r2SCAN+rVV10 predicts that the fcc Pt(110)/monoclinic Pt5Se4(001) interface has an ideal work of separation of 2.60 J/m^2, a shortest interatomic distance across the interface of 2.46 angstrom and a contact potential Vc of 0.23 eV.